Computed values

1. orthorhombic Fe3Pd13 (No. 38): DFT-r2SCAN shear modulus G 60 GPa, tensile modulus 163 GPa
2. face-centered cubic Au (111) on rhombohedral NiCl2 (0001): r2SCAN+rVV10 with HSE06 band edges (remark: this method failed a lab check: a barrier's change between two metals on one substrate) φ_Bn 1.21 eV, φ_Bp 3.03 eV
3. orthorhombic SnWO4 (No. 52), free holes: r2SCAN + SOC (remark: The undoped crystal's own electrons and holes change the coefficient by 10 μV/K or more up to 10¹⁸ per cm³ at 900 K, and the second set's often at heavier doping and lower temperature too. Those values hang on the gap, and on giving electrons and holes the same relaxation time. r2SCAN usually makes a gap too narrow. HSE06 gives these bands a gap of 2.05 eV) S (300 K, doping 1e+18 cm⁻³) 710 μV K⁻¹, S (300 K, doping 1e+19 cm⁻³) 512 μV K⁻¹, S (300 K, doping 1e+20 cm⁻³) 315 μV K⁻¹, S (300 K, doping 1e+21 cm⁻³) 129 μV K⁻¹
4. orthorhombic Li2O (No. 62), Na_Li center, 4c (0.01, 0.25, 0.16): r2SCAN with HSE06 band edges (0/+) defect level above the top of the valence band 0.88 eV, (0/+) defect level below the bottom of the conduction band 6.61 eV
5. tetragonal Fe3Al (No. 139), FM: OFR2 net magnetization 1.50 μB per atom [measured: Fe3Al (Fm-3m): saturation moment per atom = 1.3 μB]
6. Co3Ga (P63/mmc): DFT-r2SCAN ε_2 at 3 eV excluding the intraband (Drude) term 12, ε_2 at 5 eV excluding the intraband (Drude) term 5.9
7. monoclinic CuSnTe2 (No. 10): r2SCAN+rVV10 average volume of copper atoms by Bader partitioning 15.9 Å^3, average volume of tin atoms by Bader partitioning 23.0 Å^3, average volume of tellurium atoms by Bader partitioning 36.9 Å^3
8. Ba3CdTa2O9 (P-3m1), Ba on Cd's site: DFT-HSE06 (0/2+) defect level above the top of the valence band 1.28 eV, (0/2+) defect level below the bottom of the conduction band 3.81 eV
9. orthorhombic CsSmZnTe3 (No. 63), (010) face, Cs-terminated, with 2 Te beneath: r2SCAN+rVV10 change in distance of the outermost Cs atoms from the slab midplane on relaxation -0.36 Å
10. tetragonal CaYCo4Ge4 (No. 123): DFT-r2SCAN optical dielectric constant (real part, 633 nm) 1.2, imaginary part of the dielectric function at 633 nm 13
11. orthorhombic Sr8Si11 (No. 44): DFT-r2SCAN 3p orbital population per Si atom (occupied states) 3.4, occupied Si 3p band center relative to the Fermi level -2.94 eV
12. orthorhombic Ba2MnS4 (No. 62): r2SCAN+rVV10 bulk modulus K 43 GPa
13. orthorhombic BiAlO3 (No. 26), T/K = 300: DFT-r2SCAN frequency at 50% cumulative lattice thermal conductivity 54 cm^-1, frequency at 90% cumulative lattice thermal conductivity 323 cm^-1
14. Sr3Al3Ge2SbO14 (P321): DFT-r2SCAN ε_∞ 3.06, ionic dielectric constant 7.46, optical index n 1.75, birefringence 0.011, normal-incidence reflectance below the band gap 0.074, optical polarizability 29.3 Å³ per formula unit
15. tetragonal TbAgSe2 (No. 109): DFT-HSE06 σ/τ at zero doping and T = 900 K 0.0010 ×10¹⁸ per Ω m s
16. HoAsO4 (I41/amd), Ho vacancy, in the growth that favours it most: r2SCAN with HSE06 band edges (remark: further charges may be stable) defect formation enthalpy with the Fermi energy at midgap 3.66 eV